Simulation summary

Calculations on Y4Rh2IrCu (space group P4/mmm) with r²SCAN yield a compression modulus of 109 GPa.
In experiments on SnCl2 (Pnma), the band gap is 3.9 eV. Calculations on PbCl2-type stannous chloride with HSE12s yield a computed minimum direct band gap of 3.435 eV.
With r²SCAN, we obtain for L10 VIr (space group P4/mmm) a bandgap calculated with spin–orbit coupling (SOC) of 0.00 eV.
With r²SCAN, we obtain for NdY3S6 (space group P21/m) (at 300 K) a lattice heat conductivity of 3.4 W m⁻¹ K⁻¹, an isotopically pure lattice thermal conductivity of 3.4 W m⁻¹ K⁻¹, a phonon thermal conductivity for a grain size of 100 nm of 2.4 W m⁻¹ K⁻¹, a lattice heat diffusivity of 2.1 mm²/s, a volumetric heat capacity at constant volume of 1.61 MJ/(m³ K) and a Cv-weighted anharmonic phonon linewidth as % of frequency of 1.6.
Calculations on AgAu (space group Pmma) with r²SCAN yield a computed bandgap of 0.00 eV.
Calculations on AuGa5Te8 (space group C2) with r²SCAN + spin-orbit coupling (remark: The undoped crystal's own electrons and holes change the coefficient by 10 μV/K or more up to 10¹⁸ per cm³ at 300 K, up to 10¹⁹ at 600 K and up to 10²⁰ at 900 K, and the second set's often at heavier doping and lower temperature too. Those values, of which some even have their sign reversed, hang on the gap, and on giving electrons and holes the same relaxation time. r2SCAN usually makes a gap too narrow. HSE06 gives these bands a gap of 0.44 eV) yield a 300 K conductivity-to-relaxation-time ratio (undoped) of 0.082 ×10¹⁸ per Ω m s, a 600 K conductivity-to-relaxation-time ratio (undoped) of 0.80 ×10¹⁸ per Ω m s and a 900 K conductivity-to-relaxation-time ratio (undoped) of 2.4 ×10¹⁸ per Ω m s.
With AM05, we obtain for BaCuAs (space group P-6m2) (on the lattice of BaCuP) a DOS near EF (about ±0.2 eV) of 0.362 states/eV per atom and a ⟨vF⟩ of 1.974 10⁵ m/s.
With r²SCAN, we obtain for the (11-20) face of Ta2NbVN4 (space group P-6m2) (7.2 Å film) (remark: doubtful: differences from other cells or methods may come from unequal k-meshes, smearings or other settings) a highest spin magnetic moment among all atomic sites of 1.211 Bohr magnetons.
With r²SCAN+rVV10, we obtain for C16H12N2S4 (space group P-1) a formation energy per atom of 0.02 eV/atom.
Calculations on TaAlB4 (space group Immm) with r²SCAN yield a R at λ = 450 nm of 44 %, a R at λ = 550 nm of 47 %, a R at λ = 633 nm of 51 % and a R at λ = 650 nm of 52 %.
Calculations on TiCrRhGa (space group F-43m) with r²SCAN yield a Fermi-level DOS projected onto Ti 3d orbitals (per eV per Ti atom) of 1.01, a Fermi-level DOS projected onto Cr 3d orbitals (per eV per Cr atom) of 0.92, a Fermi-level DOS projected onto Rh 4d orbitals (per eV per Rh atom) of 0.55, a Fermi-level DOS projected onto Ga 4s orbitals (per eV per Ga atom) of 0.045 and a Fermi-level DOS projected onto Ga 4p orbitals (per eV per Ga atom) of 0.32.
With PET-OMAD-S (machine-learned potential), we obtain for LaAu4Al3 (space group P4/mmm) (on the lattice of LaAu4Ga3) a compression modulus of 99 GPa.
With optPBE-vdW, we obtain for Ca2Mg3Pd (space group R-3m) (remark: doubtful) a DOS near EF (about ±0.2 eV) of 0.556 states/eV per atom.
With r²SCAN, we obtain for Ga2TeS2 (space group Cc) a formation energy per atom of -0.62 eV/atom.
Calculations on HfVN (space group P4/nmm) with r²SCAN yield a compression modulus of 247 GPa.
With r²SCAN, we obtain for Ti6IrC4 (space group Cmcm) an ε2^inter(0.5 eV) of 72, an ε2^inter(0.75 eV) of 46, an ε2^inter(1 eV) of 41, an ε2^inter(1.25 eV) of 32, an ε2^inter(1.5 eV) of 30 and an ε2^inter(2 eV) of 18.
Calculations on C5H12Br3Cu2N (space group P-1) with r²SCAN+rVV10 yield an elastic tensor component C45 of 0.6 GPa, an elastic tensor component C46 of 0.2 GPa and an elastic tensor component C56 of -1.7 GPa.
Calculations on NaMn3V4O12 (space group Im-3) with r²SCAN+U yield a compression modulus of 218 GPa.
With r²SCAN and r²SCAN+rVV10, we obtain for Ba2MgZrS5 (space group Cmc21) (remark: signs depend on the cell's orientation) an electro-optic tensor element r51 of 2.14 pm/V, an electro-optic tensor element r13 of 1.29 pm/V, an electro-optic tensor element r33 of 0.78 pm/V, an electro-optic tensor element r23 of 0.40 pm/V and an electro-optic tensor element r42 of 0.35 pm/V.
Calculations on RbPuNbO6 (space group C2) with r²SCAN yield a computed smallest direct gap of 1.32 eV and a bandgap calculated with spin–orbit coupling (SOC) of 1.23 eV.
With r²SCAN, we obtain for double perovskite Ba2CdWO6 a min. optical phonon freq. at Γ (imag. as negative) of -73.28 1/cm, a mean high-frequency relative permittivity of 4.435, a static refractive index n(0) averaged over directions of 2.106 and a signed birefringence (nε − nω) of 0.000.
Calculations on antisite titanium on the copper sublattice in Cu2TiTe3 (space group C2/m) (site 4i at 0.05 0 0.15, in the growth that favours it most) with r²SCAN with HSE06 band edges (remark: further charges may be stable) yield a formation energy at the VBM for charge state +1 of 0.74 eV and a formation energy at the VBM for charge state 0 of 1.03 eV.
With r²SCAN, we obtain for CoSc6AlO12 (space group R-3) (temperature: 300) a lattice thermal conductivity along [001] at room temperature obtained by solving the BTE with r2SCAN force constants of 16.40 W m⁻¹ K⁻¹.
Calculations on Zn2SnS2Se (space group P3m1) with r²SCAN (remark: doubtful: the cell is unstable against strain in DFT) yield a shear modulus (VRH average) of 12.08 GPa, an aggregate Young's modulus Y (VRH) of 31.35 GPa, an elastic stiffness constant C11 of 111.7 GPa, an elastic stiffness constant C12 of 55.86 GPa, an elastic stiffness constant C13 of 4.81 GPa and an elastic stiffness constant C33 of 11.58 GPa.
Calculations on Cd substituting for Nb in monoclinic AlNbO4 (space group C2/m) (1 in 6) with r²SCAN yield a net magnetic moment of the simulation cell (spin only) of 3 Bohr magnetons and a highest spin magnetic moment among all atomic sites of 1.012 Bohr magnetons.
With r²SCAN+rVV10, we obtain for Ba2OBr2 (space group Ibam) an average electron effective mass of 0.58 m_e.
Calculations on Cs2PbCrCl6 (space group I4/m) with r²SCAN+U+rVV10 yield an energy above hull (E_hull) of 20 meV atom⁻¹, a calculated density of 4.07 g/cc and an E_form (SOC) of -1.739 eV/atom.
With HISS+SOC, we obtain for NbZn2 (space group P6/mmm) a min. optical phonon freq. at Γ (imag. as negative) of 103.2 1/cm.
Calculations on Pr2MgNiO6 (space group P21/c) with r²SCAN (remark: 4f moments left out) yield a net spin moment of 0.00 μB/atom.
With r²SCAN, we obtain for ZrNi5Sb (space group P4/mmm) a Fermi-level density of states of 0.48 per eV per atom.
Calculations on CuAl4InO8 (space group R3m) with SevenNet-0 (machine-learned potential) (remark: without LO-TO splitting) yield a highest optical phonon frequency at Γ of 695 1/cm.
Calculations on Sr2Pb2DyCu3O8 (space group P4/mmm) with r²SCAN yield a TN (without 4f moments) of 232 K, a magnetic ordering temperature in the mean-field approximation with 4f moments omitted of 394 K, a Weiss constant θ without 4f-electron moments of -329 K, a width of the magnon spectrum of 463 meV, a maximum magnon velocity of 140 km s⁻¹ and a slowest magnon speed of 3.7 km s⁻¹.